DFT results

At the Boltzmann equation in r2SCAN level, K2MnSe2 (potassium manganese selenide) (Ibam, No. 72) (remark: without scattering by spins) shows a lattice thermal conductivity anisotropy ratio κ_max/κ_min at 300 K (BTE, r2SCAN) of 2.28, a 300 K lattice thermal conductivity (LTC) in the lowest-κ direction from r2SCAN Boltzmann transport calculations of 0.76 W/(m·K) and an average lattice thermal conductivity at 300 K (r2SCAN) of 1.2 W/(m·K).

According to Boltzmann equation in r2SCAN, NiInCr4Se8 (nickel indium chromium selenide) (F-43m, No. 216) (remark: without scattering by spins) has a lattice thermal conductivity anisotropy ratio κ_max/κ_min at 300 K (BTE, r2SCAN) of 1.00, a 300 K lattice thermal conductivity (LTC) in the lowest-κ direction from r2SCAN Boltzmann transport calculations of 8.36 W/(m·K) and an average lattice thermal conductivity at 300 K (r2SCAN) of 8.4 W/(m·K).

According to Boltzmann equation in r2SCAN, NiMnSc2O6 (nickel manganese scandium oxide) (P21/c, No. 14) (remark: without scattering by spins) has a lattice thermal conductivity anisotropy ratio κ_max/κ_min at 300 K (BTE, r2SCAN) of 1.12, a 300 K lattice thermal conductivity (LTC) in the lowest-κ direction from r2SCAN Boltzmann transport calculations of 4.41 W/(m·K) and an average κ_L at 300 K (BTE, r2SCAN) of 4.75 W/(m·K).

At the Boltzmann equation in r2SCAN level, La3FeO6 (lanthanum iron oxide) (Cmc21, No. 36) (remark: without scattering by spins) shows a lattice thermal conductivity anisotropy ratio κ_max/κ_min at 300 K (BTE, r2SCAN) of 1.61, a 300 K lattice thermal conductivity (LTC) in the lowest-κ direction from r2SCAN Boltzmann transport calculations of 2.47 W/(m·K), an average κ_L at 300 K (BTE, r2SCAN) of 3.13 W/(m·K) and a mean phonon thermal conductivity κ_ph at 300 K and 50 nm grain size calculated with the r2SCAN functional of 1.8 W/(m·K).

At the Boltzmann equation in r2SCAN+rVV10 level, ZnCo2Se4 (zinc cobalt selenide) (C2/m, No. 12) (remark: without scattering by electrons) shows a lattice thermal conductivity anisotropy ratio κ_max/κ_min at 300 K (BTE, r2SCAN) of 2.93, a 300 K lattice thermal conductivity (LTC) in the lowest-κ direction from r2SCAN Boltzmann transport calculations of 1.03 W/(m·K) and an average κ_L at 300 K (BTE, r2SCAN) of 2.06 W/(m·K).